r2SCAN+rVV10 predicts that Eu₃InO in Pm3̄m has a unit cell volume of 124.7 Å³ and a number of atoms in the cell of 5.
PET-OMat-S (machine-learned potential) predicts that ordered SnS₀.₂Te₀.₈ in R3̄m has a cell volume (hexagonal axes, 30 atoms) of 932.6 Å³.
DFT-LDA gives Na₂ClF in P4/mmm a unit cell volume (4 atoms) of 66.74 Å³.
SevenNet-l3i5 (machine-learned potential) gives ordered CoNiGe₀.₅Si₀.₅ in P4mm a volume of the conventional unit cell (6 atoms) of 70.42 Å³ and a volume per atom of 11.74 Å³.
GGA-PBEsol predicts that DyNiSb in F-43m has a unit cell volume of 244.8 Å³, a number of formula units Z of 4 and a volume per atom of 20.40 Å³.
PET-OMAD-S (machine-learned potential) predicts that Ti2BP in P63/mmc has a volume of the unit cell (Z = 2) of 104.8 Å³.
PBE+D4 gives CsI in Fm3̄m a unit-cell volume of 461.4 Å³ and a number of formula units Z of 4.
GGA-PBEsol gives Hg₅ZnSe₂Te₄ in P3m1 a cell volume of 378.5 Å³, a number of atoms in the cell of 12 and a volume per atom of 31.54 Å³.
PET-OMat-S (machine-learned potential) gives TaTiGeSi₃ in C2 a unit-cell volume (Z = 2) of 179.0 Å³.
GGA-PBEsol gives ScPdCuZn in F4̄3m a volume of the unit cell (Z = 4) of 238.6 Å³.
r2SCAN meta-GGA gives RbBaZrNbO₆ in F4̄3m a cell volume (40 atoms) of 562.4 Å³.
SevenNet-l3i5 (machine-learned potential) predicts that AuCu3-type YIn₃ in Pm3̄m has a unit cell volume of 100.8 Å³ and a number of atoms in the cell of 4.
GGA-PBE predicts that ordered Zn₀.₂₅Cd₀.₇₅O in P4̄3m has a volume of the unit cell of 124.9 Å³, a number of atoms in the cell of 8 and a volume per atom of 15.62 Å³.
r2SCAN meta-GGA predicts that CrRu₂Ga in Fm3̄m (remark: doubtful) has a conventional cell volume (16 atoms) of 211.7 Å³.
r2SCAN+rVV10 gives Sc₂SeP in P6₃/mmc a volume of the unit cell of 156.5 Å³ and a number of formula units Z of 2.
r2SCAN meta-GGA gives Fe₂GaAl in I4/mmm a unit cell volume of 102.9 Å³ and a number of formula units Z of 2.